With r2SCAN, we obtain for LaFeCoC2 (I-4m2) a distance between the nearest cobalt and carbon atoms of 1.93 Å, a distance between the nearest iron and carbon atoms of 1.93 Å and a distance between the nearest lanthanum and carbon atoms of 2.96 Å.

With r2SCAN, we obtain for alpha-strontium cyanamide (for T = 300 K) a median velocity of the phonons responsible for heat conduction of 2.3 km/s.